DFT results

With DFT-HSE06, we obtain for Li2MoO4 (No. 82) a volume of the conventional unit cell (Z = 2) of 189.4 Å³. Calculations on Fe3Zn (No. 123) with DFT-HSE06 yield a volume of the conventional unit cell (4 atoms) of 51.99 Å³. With Stillinger-Weber (force field), we obtain for Cd3HgSe4 (No. 160) a volume of the conventional unit cell (hexagonal axes) of 667.2 Å³ and a number of formula units Z of 3. Calculations on YRh2 (Fd-3m) with revPBE+D3 yield a volume of the conventional unit cell of 410.9 Å³ and a number of formula units Z of 8. Calculations on AgCd2GaSe4 (No. 121) with DFT-r2SCAN yield a volume of the conventional unit cell (Z = 2) of 429.4 Å³. With rSCAN, we obtain for YRhPO (No. 129) a volume of the conventional unit cell of 124.0 Å³ and a number of formula units Z of 2. Calculations on CaAgCdSi2 (No. 119) with MACE-MPA-0 (machine-learned potential) yield a volume of the conventional unit cell of 204.6 Å³ and a number of atoms in the cell of 10. With r2SCAN+rVV10, we obtain for KTlBr4 (No. 88) a volume of the conventional unit cell of 833.5 Å³, a number of formula units Z of 4 and a volume per atom of 34.73 Å³. Calculations on MgCo2Cl6 (No. 12) with r2SCAN+U+rVV10 yield a volume of the conventional unit cell of 426.8 Å³, a number of formula units Z of 2 and a volume per atom of 23.71 Å³. Calculations on NbOsSb (F-43m) with DFT-r2SCAN yield a volume of the conventional unit cell of 238.4 Å³ and a number of atoms in the cell of 12. Calculations on Ni3In2 (P63/mmc) with MACE-MPA-0 (machine-learned potential) yield a volume of the conventional unit cell (Z = 4) of 311.7 Å³. With PET-OMAD-S (machine-learned potential), we obtain for Na2LiAu3C6 (No. 155) a volume of the conventional unit cell (hexagonal axes, Z = 3) of 696.1 Å³ and a volume per atom of 19.34 Å³. Calculations on TlLaOSe (No. 166) with DFT-r2SCAN yield a volume of the conventional unit cell (hexagonal axes) of 615.4 Å³ and a number of formula units Z of 6. Calculations on Sc3Ru3BP2 (No. 189) with DFT-r2SCAN yield a volume of the conventional unit cell (9 atoms) of 126.9 Å³. With DFT-r2SCAN, we obtain for Ca4In3Sn (No. 123) a volume of the conventional unit cell (8 atoms) of 226.4 Å³ and a volume per atom of 28.30 Å³. Calculations on SnI4 (No. 215) with PET-OMAD-S+D3(BJ) (machine-learned potential) yield a volume of the conventional unit cell (5 atoms) of 191.5 Å³. With DFT (LDA), we obtain for MgZnSe2 (No. 156) a volume of the conventional unit cell of 376.5 Å³ and a number of formula units Z of 4. With AM05, we obtain for InTaNi2 (No. 123) a volume of the conventional unit cell (4 atoms) of 58.84 Å³ and a volume per atom of 14.71 Å³. Calculations on half-Heusler TiCoAs (F-43m) with r2SCAN+rVV10 yield a volume of the conventional unit cell (Z = 4) of 171.1 Å³. Calculations on TiMoNiRu5 (No. 25) with PET-OMat-S (machine-learned potential) yield a volume of the conventional unit cell of 111.3 Å³ and a number of atoms in the cell of 8. With DFT-HSE06, we obtain for BaCdIrZn6 (No. 156) a volume of the conventional unit cell of 174.3 Å³, a number of formula units Z of 1 and a volume per atom of 19.37 Å³. Calculations on SrUO4 (No. 57) with DFT-PBEsol yield a volume of the conventional unit cell (Z = 4) of 352.1 Å³ and a volume per atom of 14.67 Å³. With GAM, we obtain for Ba5LiZn4 (No. 123) a volume of the conventional unit cell of 387.4 Å³, a number of formula units Z of 1 and a volume per atom of 38.74 Å³. With PET-MAD-S 1.6 (machine-learned potential), we obtain for RbIF6 (No. 166) a volume of the conventional unit cell (hexagonal axes, 24 atoms) of 421.1 Å³. With SevenNet-l3i5 (machine-learned potential), we obtain for ZrHf3Si2Ge2 (No. 6) a volume of the conventional unit cell of 144.1 Å³ and a number of formula units Z of 1. Calculations on Cu3HgMnAsO6 (C2) with r2SCAN+U yield a volume of the conventional unit cell (24 atoms) of 307.9 Å³. With DFT-r2SCAN, we obtain for HfAuGa (No. 62) a volume of the conventional unit cell (Z = 4) of 211.7 Å³. Calculations on Sr2FeSnO6 (No. 148) with r2SCAN+U yield a volume of the conventional unit cell (hexagonal axes) of 372.6 Å³ and a number of formula units Z of 3. With PET-OMat-S+D3(BJ) (machine-learned potential), we obtain for Se (No. 148) a volume of the conventional unit cell (hexagonal axes, 18 atoms) of 466.3 Å³ and a volume per atom of 25.90 Å³. Calculations on Li2MnTa3O8 (No. 160) with MACE-MPA-0 (machine-learned potential) yield a volume of the conventional unit cell (hexagonal axes, Z = 3) of 503.3 Å³ and a volume per atom of 11.98 Å³. Calculations on Li5Sb (No. 155) with PET-MAD-S 1.6 (machine-learned potential) yield a volume of the conventional unit cell (hexagonal axes, 18 atoms) of 328.5 Å³. Calculations on FeCo5 (Cmmm) with DFT-r2SCAN yield a volume of the conventional unit cell of 131.4 Å³, a number of atoms in the cell of 12 and a volume per atom of 10.95 Å³.